DFT results

At the r²SCAN level, monoclinic SrP2(11-1) surface [No. 14] (terminated by P over P and Sr) shows an outer atoms move out from slab middle (P) of -1.04 Å.
According to r²SCAN, orthorhombic ScGe(111) surface [No. 63] (terminated by Ge over Sc) has an outer atoms move out from slab middle (Ge) of 0.09 Å.
At the r²SCAN level, pyrite IrO2(100) surface (terminated by O over Ir) shows an outer atoms move out from slab middle (O) of -0.01 Å.
According to r²SCAN, rhombohedral OsCa3LiO6(01-12) surface [No. 167] (terminated by half a layer of LiCa over O) has an outer atoms move out from slab middle (Li) of -0.15 Å and an outer atoms move out from slab middle (Ca) of -0.29 Å.
According to r²SCAN, monoclinic Ga2MgTeO6(110) surface [No. 15] (terminated by O over Ga and O) has an outer atoms move out from slab middle (O) of -0.16 Å.
According to r²SCAN, tetragonal CoSr2O4(101) surface [No. 139] (terminated by half a layer of O over Sr) has an outer atoms move out from slab middle (O) of -0.04 Å.
At the r2SCAN+rVV10 level, cubic SnPb3Te4(110) surface [No. 221] (terminated by half a layer of Pb2Te2 over PbSnTe2) shows an outer atoms move out from slab middle (Pb) of -0.29 Å and an outer atoms move out from slab middle (Te) of -0.08 Å.
At the r²SCAN level, orthorhombic WHfSi(001) surface [No. 62] (terminated by Hf over Si) shows an outer atoms move out from slab middle (Hf) of -0.14 Å.
At the r2SCAN+rVV10 level, tetragonal In2GeTe4(001) surface [No. 121] (terminated by half a layer of Ge over 2 Te) shows an outer atoms move out from slab middle (Ge) of -0.10 Å.
At the r2SCAN+rVV10 level, tetragonal Ba2As(001) surface [No. 139] (terminated by half a layer of Ba over As) shows an outer atoms move out from slab middle (Ba) of -0.27 Å.
At the r²SCAN level, cubic Mo2WV(100) surface [No. 225] (terminated by half a layer of Mo over VW) shows an outer atoms move out from slab middle (Mo) of -0.15 Å.
According to r2SCAN+rVV10, tetragonal SnHgTl2Se4(100) surface [No. 121] (terminated by 2 Se over Tl2HgSn) has an outer atoms move out from slab middle (Se) of -0.02 Å.
According to r²SCAN, rhombohedral Ni9Y2La(0001) surface [No. 166] (terminated by half a layer of Ni over Y) has an outer atoms move out from slab middle (Ni) of -0.22 Å.
According to r2SCAN+U, the (011) surface of V(PO4)F [P-1] (ending in O over F and PO) has an outer atoms move out from slab middle (O) of -0.73 Å.
According to r²SCAN, orthorhombic Pt2ScSi(100) surface [No. 63] (terminated by Pt2ScSi over Pt2ScSi) has an outer atoms move out from slab middle (Sc) of -0.21 Å, an outer atoms move out from slab middle (Pt) of -0.13 Å and an outer atoms move out from slab middle (Si) of 0.17 Å.
According to r²SCAN, the (110) surface of GdAl2 [Fd-3m] (ending in half a plane of Al over GdAl) has an outer atoms move out from slab middle (Al) of -0.21 Å.
At the r²SCAN level, L21 GaCrCo2(111) surface (terminated by half a layer of Ga over Co) shows an outer atoms move out from slab middle (Ga) of -0.14 Å.
According to r2SCAN+U, olivine FePO4(010) surface (terminated by O over FePO2) has an outer atoms move out from slab middle (O) of 0.02 Å.
According to r²SCAN, monoclinic Sc3S4(001) surface [No. 12] (terminated by S over Sc) has an outer atoms move out from slab middle (S) of -0.02 Å.
According to r²SCAN, hexagonal SnRhEr(10-10) surface [No. 189] (terminated by Er over Rh) has an outer atoms move out from slab middle (Er) of -0.24 Å.
According to r2SCAN+rVV10, monoclinic Sc4SbTe4(101) surface [No. 12] (terminated by Sc4SbTe4 over Sc4SbTe4) has an outer atoms move out from slab middle (Sb) of 0.17 Å.
At the r²SCAN level, the (100) surface of MoNi3 [Pmmn] (ending in MoNi3 over MoNi3) shows an outer atoms move out from slab middle (Mo) of -0.10 Å and an outer atoms move out from slab middle (Ni) of -0.04 Å.
According to r²SCAN, rock-salt YN(110) surface [No. 225] (terminated by YN over YN) has an outer atoms move out from slab middle (Y) of -0.10 Å and an outer atoms move out from slab middle (N) of -0.18 Å.
At the r²SCAN level, the (101) surface of stannite CuZn2InS4 [I-42m] (ending in half a plane of Cu over S) shows an outer atoms move out from slab middle (Cu) of -0.86 Å.
At the r²SCAN level, orthorhombic BeCdS2(010) surface [No. 26] (terminated by Cd over S) shows an outer atoms move out from slab middle (Cd) of -0.49 Å.
According to r²SCAN, tetragonal double perovskite GaSr2SbO6(101) surface (terminated by half a layer of Ga over O) has an outer atoms move out from slab middle (Ga) of -0.65 Å.
At the r²SCAN level, orthorhombic InSr(010) surface [No. 43] (terminated by Sr over Sr and 2 In) shows an outer atoms move out from slab middle (Sr) of 0.00 Å.
At the r²SCAN level, tetragonal Cr3Ba2As2O2(100) surface [No. 139] (terminated by Cr3Ba2As2O2 over Cr3Ba2As2O2) shows an outer atoms move out from slab middle (Ba) of -0.21 Å and an outer atoms move out from slab middle (As) of 0.03 Å.
At the r²SCAN level, the (010) surface of Ca5Ga2N4 [Cmce] (ending in half a plane of N over half a plane of Ca, half a plane of Ca, half a plane of N and Ca) shows an outer atoms move out from slab middle (N) of -0.44 Å.
At the r²SCAN level, tetragonal BeHgSe2(110) surface [No. 122] (terminated by Se over HgBe) shows an outer atoms move out from slab middle (Se) of 0.14 Å.
At the r²SCAN level, the (110) surface of BeGeP2 [I-42d] (ending in P over BeGe) shows an outer atoms move out from slab middle (P) of 0.06 Å.
At the r2SCAN+rVV10 level, antifluorite Rb2O(110) surface [No. 225] (terminated by Rb2O over Rb2O) shows an outer atoms move out from slab middle (Rb) of 0.08 Å and an outer atoms move out from slab middle (O) of -0.26 Å.